crystal  symmetry  theory  calculated VBM–CBM gap [eV]
Mo2As2P  Cm  DFT-PBEsol  0.00